| crystal | symmetry | functional | result |
|---|---|---|---|
| RbSe3S | P-1 | r²SCAN+rVV10 | unit cell volume (Z = 2) 315.5 Å³; volume per atom 31.55 Å³ |
| Ir3Co | I4/mmm | DFT-PBEsol | unit cell volume 105.5 Å³; number of atoms in the cell 8 |
| Ag2Bi2ZrO4Se2 | I4/mmm | BEEF-vdW | unit cell volume (Z = 2) 381.7 Å³ |
| Mn3Sn | P6_3/mmc | RPBE | unit cell volume 123.9 Å³; number of atoms in the cell 8; volume per atom 15.49 Å³ |
| Pt2CuLi | Fm-3m | DFT-PBEsol | unit cell volume 205.5 Å³; number of atoms in the cell 16 |
| GeSi4C | Imm2 | DFT (LDA) | unit cell volume 200.2 Å³; number of formula units Z 2 |
| In2TeO | R-3m | DFT-PBE | unit cell volume (hexagonal axes, Z = 3) 264.0 Å³ |
| Na2AgGdBr6 | C2 | r²SCAN+rVV10 | unit cell volume 589.4 Å³; number of atoms in the cell 20 |